Calculated properties

Compound, Symmetry, Method, Remark, Result
Co3CuN, Pm-3m, vdW-DF-C09, -, volume of the unit cell (Z = 1) 50.33 Å³
Si4CSn2Ge, P-4m2, GGA-PBEsol, -, volume of the unit cell (8 atoms) 163.9 Å³; volume per atom 20.49 Å³
bcc Sn, Im-3m, PBE+D2, -, volume of the unit cell (2 atoms) 55.09 Å³
Pt5Li, P4/mmm, GGA-PBEsol, -, volume of the unit cell 86.76 Å³; number of formula units Z 1; volume per atom 14.46 Å³
ordered Hf0.5Ti0.5O2, P2_12_12, r²SCAN, -, volume of the unit cell (12 atoms) 134.8 Å³
Zn4SSeTe2, I-42m, MACE-MPA-0 (machine-learned potential), -, volume of the unit cell (16 atoms) 412.8 Å³; volume per atom 25.80 Å³
RbLiWO4, I-4, r²SCAN, -, volume of the unit cell (14 atoms) 261.1 Å³
SrTaNO2, Pmm2, MACE-MPA-0 (machine-learned potential), doubtful, volume of the unit cell (Z = 1) 67.72 Å³
YGa4AlN6, P3m1, r²SCAN, -, volume of the unit cell 146.7 Å³; number of atoms in the cell 12
Mg2Sb2O7, C2/m, HSE06, -, volume of the unit cell (22 atoms) 301.6 Å³
CuWO4, P21/c, GGA-PBEsol, not the ground state, volume of the unit cell 130.8 Å³; number of atoms in the cell 12
SnSi4C5, P3m1, GGA-PBEsol, -, volume of the unit cell (10 atoms) 114.0 Å³
Y7Zn2Te2, Imm2, r²SCAN, -, volume of the unit cell 616.4 Å³; number of atoms in the cell 22
Mn3B4, Immm, PET-OMat-S (machine-learned potential), -, volume of the unit cell 110.6 Å³; number of formula units Z 2; volume per atom 7.900 Å³
PtPbBiO6, P312, SG4, -, volume of the unit cell (9 atoms) 126.4 Å³; volume per atom 14.05 Å³
YInAl2O6, R3, MACE-MPA-0 (machine-learned potential), -, volume of the unit cell (hexagonal axes) 338.2 Å³; number of formula units Z 3; volume per atom 11.27 Å³